First-principles data

RbLaS2 (rubidium lanthanum sulfide) (R-3m) | PET-OMat-S (machine-learned potential) | unit cell volume (hexagonal axes, 12 atoms): 373.5 Å³
CuHg2AlS4 (copper mercury aluminum sulfide) (I-4) | r²SCAN | cell volume: 348.3 Å³ | number of formula units Z: 2
Si3C5 (P-43m) | r²SCAN | unit-cell volume: 73.29 Å³ | number of atoms in the cell: 8 | volume per atom: 9.162 Å³
CaHfO3 (calcium hafnium oxide) (R3c) | r²SCAN | unit cell volume (hexagonal axes): 390.2 Å³ | number of atoms in the cell: 30
As4BIn3 (Pm) | PBE | volume of the unit cell: 200.9 Å³ | number of atoms in the cell: 8
MgGe2ZrO5 (P3m1) | r2SCAN+rVV10 | cell volume (9 atoms): 135.9 Å³
hexagonal CW | r²SCAN | unit-cell volume (2 atoms): 20.82 Å³ | volume per atom: 10.41 Å³
BrRhTe (P3m1) | r2SCAN+rVV10 | volume of the unit cell: 75.45 Å³ | number of formula units Z: 1